Within PBEsol+DMFT, MoW9Ta2 (P-3m1) ((11-20) biaxial strain, ε = -0.8%) is found to have a γ of 9.54 mJ/(mol K²).

The (311) face of Rh3Cr (Pm-3m) (4.5 Å thick) was studied in PBEsol+DMFT, where its γ equals 19.676 mJ/(mol K²).